Simulation summary

Calculations on an atomically thin sheet of 1T-SnSe2 in P-3m1 (5 layers) with SevenNet-l3i5+D3(BJ) (machine-learned potential) yield an energy of cleavage of 0.34 J/m^2. Calculations on an atomically thin sheet of ordered Sn0.5Ge0.5S0.25Se0.75 in Pm (1 layer) with rev-vdW-DF2 (remark: doubtful) yield an energy of cleavage of 0.44 J/m^2. With PET-OMAD-S+D3(BJ) (machine-learned potential), we obtain for an atomically thin sheet of ordered Hf0.5Zr0.5Se2 in C2/m (1 layer) an energy of cleavage of 0.73 J/m^2. With PBE+D3(BJ), we obtain for an atomically thin sheet of Ca1 Cd1 Cl4 in C2/m (2 layers) an energy of cleavage of 0.20 J/m^2.